DFT results

r2SCAN with HSE06's shift predicts that amorphous Si-Sr-B-O (cation ratio Si:Sr:B = 40:40:20) (remark: a learned potential made the glass) has a calculated Tauc gap of 6.150 eV and a refractive index at 633 nm of 1.612.
r2SCAN with HSE06's shift gives amorphous Nb-Si-Ti-O (cation ratio Nb:Si:Ti = 63:29:8) (remark: a learned potential made the glass) a calculated Tauc gap of 4.207 eV and a refractive index at 633 nm of 1.955.
r2SCAN with HSE06's shift predicts that amorphous Al-Si-Ti-O (cation ratio Al:Si:Ti = 54:28:18) (remark: a learned potential made the glass) has a calculated Tauc gap of 4.715 eV and a refractive index at 633 nm of 1.730.
r2SCAN with HSE06's shift predicts that amorphous tin-antimony-selenium (8 at.% Sn, 34 at.% Sb and 58 at.% Se) (remark: a learned potential made the glass; this method failed a lab check: Tauc gap, between like materials) has a calculated Tauc gap of 1.232 eV.
r2SCAN with HSE06's shift predicts that amorphous Si-Mg-Ti-O (cation ratio Si:Mg:Ti = 64:27:9) (remark: a learned potential made the glass) has a calculated Tauc gap of 4.648 eV and a refractive index at 633 nm of 1.616.
r2SCAN with HSE06's shift predicts that amorphous HZO (Hf:Zr = 84:16) (remark: a learned potential made the glass) has a calculated Tauc gap of 5.299 eV and a refractive index at 633 nm of 2.110.
r2SCAN with HSE06's shift predicts that amorphous Al23.2La21.4O32.7N22.7 (remark: a learned potential made the glass) has a calculated Tauc gap of 3.646 eV and a refractive index at 633 nm of 2.147.
r2SCAN with HSE06's shift predicts that amorphous Si33.2B8.3O18.2N40.4 (remark: a learned potential made the glass) has a calculated Tauc gap of 4.764 eV and a refractive index at 633 nm of 1.872.
r2SCAN with HSE06's shift gives amorphous Si25.4Y7.5Al4.5O50.1N12.5 (remark: a learned potential made the glass) a calculated Tauc gap of 5.57 eV and a refractive index at 633 nm of 1.735.
r2SCAN with HSE06's shift gives amorphous Si-Al-Hf-O (cation ratio Si:Al:Hf = 40:33:27) (remark: a learned potential made the glass) a calculated Tauc gap of 6.055 eV and a refractive index at 633 nm of 1.684.
r2SCAN with HSE06's shift predicts that amorphous germanium-tellurium-selenium-sulfur (13 at.% Ge, 8 at.% Te, 53 at.% Se and 26 at.% S) (remark: a learned potential made the glass; this method failed a lab check: Tauc gap, between like materials) has a calculated Tauc gap of 1.528 eV.
r2SCAN with HSE06's shift predicts that amorphous Al-Hf-Zr-Ti-O (cation ratio Al:Hf:Zr:Ti = 52:24:16:8) (remark: a learned potential made the glass) has a calculated Tauc gap of 4.176 eV and a refractive index at 633 nm of 1.941.
r2SCAN with HSE06's shift gives amorphous germanium-antimony-selenium (36 at.% Ge, 28 at.% Sb and 36 at.% Se) (remark: a learned potential made the glass; this method failed a lab check: Tauc gap, between like materials) a calculated Tauc gap of 0.447 eV.
r2SCAN with HSE06's shift gives amorphous Al57Si26B17 oxide (remark: a learned potential made the glass) a calculated Tauc gap of 6.310 eV and a refractive index at 633 nm of 1.578.
r2SCAN with HSE06's shift predicts that amorphous Zr17.8Y11.3Hf7.3O56.6N7 (remark: a learned potential made the glass) has a calculated Tauc gap of 3.820 eV and a refractive index at 633 nm of 2.193.
r2SCAN with HSE06's shift gives amorphous Ge13S49Se27Te11 (remark: a learned potential made the glass; this method failed a lab check: Tauc gap, between like materials) a calculated Tauc gap of 1.584 eV.
r2SCAN with HSE06's shift predicts that amorphous Al53Hf47 oxide (remark: a learned potential made the glass) has a calculated Tauc gap of 5.825 eV and a refractive index at 633 nm of 1.900.
r2SCAN with HSE06's shift gives amorphous Al-doped SnO2 (21 cation % Al) (remark: a learned potential made the glass) a calculated Tauc gap of 2.49 eV and a refractive index at 633 nm of 1.995.
r2SCAN with HSE06's shift gives amorphous Nb79Ti21 oxide (remark: a learned potential made the glass) a calculated Tauc gap of 4.141 eV and a refractive index at 633 nm of 2.192.
r2SCAN with HSE06's shift gives amorphous germanium-tellurium-selenium-sulfur (27 at.% Ge, 31 at.% Te, 20 at.% Se and 22 at.% S) (remark: a learned potential made the glass; this method failed a lab check: Tauc gap, between like materials) a calculated Tauc gap of 1.165 eV.
r2SCAN with HSE06's shift predicts that amorphous Si70Al30 oxynitride with 31% N (remark: a learned potential made the glass) has a calculated Tauc gap of 5.64 eV and a refractive index at 633 nm of 1.718.
r2SCAN with HSE06's shift gives amorphous Nb-Ge-Al-Te-O (cation ratio Nb:Ge:Al:Te = 25:13:5:57) (remark: a learned potential made the glass) a calculated Tauc gap of 3.73 eV and a refractive index at 633 nm of 2.101.
r2SCAN with HSE06's shift predicts that amorphous Al38.7Si2O53.3N5.9 (remark: a learned potential made the glass) has a calculated Tauc gap of 5.199 eV and a refractive index at 633 nm of 1.715.
r2SCAN with HSE06's shift gives amorphous As40Ge18Se42 (remark: a learned potential made the glass; this method failed a lab check: Tauc gap, between like materials) a calculated Tauc gap of 1.255 eV.
r2SCAN with HSE06's shift predicts that amorphous (Si0.66Ge0.34)O2 (remark: a learned potential made the glass) has a calculated Tauc gap of 5.375 eV and a refractive index at 633 nm of 1.527.
r2SCAN with HSE06's shift predicts that amorphous germanium-selenium (43 at.% Ge and 57 at.% Se) (remark: a learned potential made the glass; this method failed a lab check: Tauc gap, between like materials) has a calculated Tauc gap of 1.198 eV.
r2SCAN with HSE06's shift predicts that amorphous Ta/Zr-doped HfO2 (17 cation % Ta and 7 cation % Zr) (remark: a learned potential made the glass) has a calculated Tauc gap of 5.089 eV and a refractive index at 633 nm of 2.117.
r2SCAN with HSE06's shift gives amorphous Al-Si-B-O (cation ratio Al:Si:B = 49:38:13) (remark: a learned potential made the glass) a calculated Tauc gap of 6.433 eV and a refractive index at 633 nm of 1.568.
r2SCAN with HSE06's shift predicts that amorphous germanium-silicon-tellurium-sulfur (30 at.% Ge, 11 at.% Si, 51 at.% Te and 8 at.% S) (remark: a learned potential made the glass; this method failed a lab check: Tauc gap, between like materials) has a calculated Tauc gap of 0.655 eV.
r2SCAN with HSE06's shift gives amorphous Ti-Ga-Nb-Al-O (cation ratio Ti:Ga:Nb:Al = 39:31:20:10) (remark: a learned potential made the glass) a calculated Tauc gap of 4.115 eV and a refractive index at 633 nm of 2.173.